r²SCAN run on silver zinc fluoride Ag₂ZnF₅ (Cmcm) finished: cell volume (Z = 4) = 493.2 Å³
GGA-PBE run on NiIr3 (Pm-3m) finished: unit cell volume (4 atoms) = 55.06 Å³, volume per atom = 13.76 Å³
r²SCAN run on AlB2-type TaB2 (P6/mmm) finished: conventional cell volume = 27.33 Å³, number of atoms in the cell = 3, volume per atom = 9.110 Å³
AM05 run on zinc-blende BP (F4̄3m) finished: unit cell volume = 94.23 Å³, number of formula units Z = 4, volume per atom = 11.78 Å³
HSE run on scandium hafnium nitride Sc₃Hf₂N₄ (R3̄m) finished: unit cell volume (hexagonal axes) = 347.1 Å³, number of atoms in the cell = 27
HSE run on HoNiSb (F-43m) finished: unit cell volume (12 atoms) = 248.0 Å³
Stillinger-Weber (force field) run on Cd₃S₄Se₄Zn₅ (P3m1) finished: unit-cell volume (16 atoms) = 368.3 Å³
r²SCAN run on HfTi2N (C2/m) finished: conventional cell volume (16 atoms) = 241.4 Å³